First-principles data

r2SCAN predicts that ZnPd$_{2}$Mg$_{8}$ (space group C2/m) has an elastic modulus c$_{46}$ of 4.6 GPa.
HSE06 + spin-orbit coupling predicts that electron carriers in Ba$_{3}$Se$_{2}$S (space group P-3m1) has a thermopower S with 1e+18 carriers/cm³ at 600 K of -586 μV K⁻¹, a thermopower S with 1e+19 carriers/cm³ at 600 K of -389 μV K⁻¹, a thermopower S with 1e+20 carriers/cm³ at 600 K of -199 μV K⁻¹ and a thermopower S with 1e+21 carriers/cm³ at 600 K of -62 μV K⁻¹.